the study of adsorption in HSE06 (starting from r2SCAN's structures) predicts that the (10-10) surface of Nb3AlC2 (P63/mmc) has a H adsorption energy (HSE06) of -0.65 eV, a N adsorption energy (HSE06) of -1.67 eV and an E_ads(H) − E_ads(N) (HSE06) of 1.02 eV.
the study of adsorption in HSE06 (starting from r2SCAN's structures) predicts that the monoclinic Ba3MoO6 (11-2) surface (P2_1/c, No. 14) has a H adsorption energy (HSE06) of -0.96 eV.